We ran r2SCAN with hybrid band edges on amorphous Be0.6Si0.4O1.4 on GaN (remark: a learned potential made the glass) and found that its valence band offset (GaN relative to Be$_{0.6}$Si$_{0.4}$O$_{1.4}$) is 1.77 eV. When Sn3Hf on amorphous Al2O3 is calculated with r2SCAN with HSE06 band edges (remark: a learned potential made the glass; doubtful), the p-type Schottky barrier height is 4.08 eV. When crystalline CrPt on amorphous HfO2 is calculated with r2SCAN with HSE06 band edges (remark: a learned potential made the glass; doubtful), the p-type Schottky barrier height is 3.486 eV. When the LaMg/amorphous zirconia interface is calculated with r2SCAN with HSE06 band edges (remark: a learned potential made the glass; doubtful), the p-type Schottky barrier height is 4.338 eV. We ran r2SCAN with hybrid band edges on the amorphous Si$_{0.7}$Er$_{0.3}$O$_{1.85}$/4H-SiC insulator-semiconductor interface (remark: a learned potential made the glass; 4f levels left out) and found that its valence band offset (4H-SiC relative to Si$_{0.7}$Er$_{0.3}$O$_{1.85}$) is 2.549 eV. We ran r2SCAN with HSE06 band edges on the largely disordered AuCa/amorphous hafnium oxide interface (remark: a learned potential made the glass; doubtful) and found that its p-type Schottky barrier height is 4.665 eV. When crystalline Al3Mo on amorphous ZrO2 with 4.5 O/nm² between them is calculated with r2SCAN with HSE06 band edges (remark: a learned potential made the glass; doubtful), the p-type Schottky barrier height is 4.252 eV. When the Au$_3$Rh/amorphous zirconia interface is calculated with r2SCAN with HSE06 band edges (remark: a learned potential made the glass; doubtful), the p-type Schottky barrier height is 3.024 eV. When yttrium monosilicide on InAlP$_2$ (001) is calculated with r2SCAN with HSE06 band edges (remark: this method failed a lab check: a barrier's change between two contacts on one III–V crystal; this method failed a lab check: a barrier's change between two nitrides or other such compounds on Si or Ge), the p-type Schottky barrier height is 1.46 eV. When the crystalline Cr$_3$V/amorphous zirconia interface, with 7 O/nm² at the interface is calculated with r2SCAN with HSE06 band edges (remark: a learned potential made the glass; doubtful), the p-type Schottky barrier height is 3.561 eV. When amorphous HfO2 on Ge(001) is calculated with r2SCAN with hybrid band edges (remark: a learned potential made the glass; this method failed its lab check), the valence band offset (Ge relative to HfO$_2$) is 3.22 eV and the IPE barrier Φ$_e$ is 2.80 eV. In the lab, the interface of Ge with HfO2 shows a valence band offset of 3 eV (Ge's edge is the higher, film, oxide grown by MOCVD, internal photoemission). We ran r2SCAN with HSE06 band edges on Zr3Ti on amorphous SiO2 (remark: a learned potential made the glass; doubtful) and found that its p-type Schottky barrier height is 5.693 eV. When the NiSc/amorphous silica interface is calculated with r2SCAN with HSE06 band edges (remark: a learned potential made the glass; doubtful), the p-type Schottky barrier height is 5.882 eV. When Hf3Os on amorphous ZrO2 is calculated with r2SCAN with HSE06 band edges (remark: a learned potential made the glass; doubtful), the p-type Schottky barrier height is 4.199 eV. We ran r2SCAN with hybrid band edges on the amorphous Ba$_{0.6}$Ga$_{0.4}$O$_{1.2}$/4H-SiC insulator-semiconductor interface (remark: a learned potential made the glass) and found that its valence band offset (4H-SiC relative to Ba$_{0.6}$Ga$_{0.4}$O$_{1.2}$) is 1.827 eV. We ran r2SCAN with HSE06 band edges on the HfSi$_3$/amorphous zirconia interface (remark: a learned potential made the glass; doubtful) and found that its p-type Schottky barrier height is 3.98 eV. We ran r2SCAN+rVV10 with HSE06 band edges on P6/mmm SrAg5(10-10) on Pnma SnS(100) (remark: this method failed a lab check: a barrier's change between two metals on one substrate) and found that its p-type Schottky barrier height is 1.07 eV. We ran r2SCAN with hybrid band edges on the amorphous Ga$_{0.7}$Ti$_{0.3}$O$_{1.65}$/gallium nitride insulator-semiconductor interface (remark: a learned potential made the glass) and found that its valence band offset (GaN relative to Ga$_{0.7}$Ti$_{0.3}$O$_{1.65}$) is 1.155 eV. When the amorphous Al$_{0.8}$Ca$_{0.2}$O$_{1.4}$/4H-SiC insulator-semiconductor interface is calculated with r2SCAN with hybrid band edges (remark: a learned potential made the glass), the valence band offset (4H-SiC relative to Al$_{0.8}$Ca$_{0.2}$O$_{1.4}$) is 2.498 eV. We ran r2SCAN with HSE06 band edges on the MgMo/amorphous hafnium oxide interface (remark: a learned potential made the glass; doubtful) and found that its p-type Schottky barrier height is 4.54 eV. We ran r2SCAN+rVV10 with HSE06 band edges on the yttrium dihydride (111)/Bi$_2$GeTe$_4$ (0001) interface (remark: this method failed a lab check: a barrier's change between two metals on one substrate) and found that its p-type Schottky barrier height is 0.281 eV.